TcGa3N4 (Pmn21) was studied in DFT-r2SCAN, where its unit-cell volume equals 190.4 Å³, its number of formula units Z equals 2 and its volume per atom equals 11.90 Å³.